Calculated properties

CaNiCr2O6 [C2/c, no. 15] by DFT-PBE -> volume 12 Å³/atom